Computed values

r²SCAN+rVV10 gives Hf0.86La0.14O1.761N0.112 glass (remark: a learned potential made the glass) a ρ of 9.165 g/cm^3, an E-modulus of 141.983 GPa, a cation coordination number (mean) of 6.466, an average nearest-neighbor bond length of 2.180 Å and an energy of formation of -3.624 eV atom⁻¹.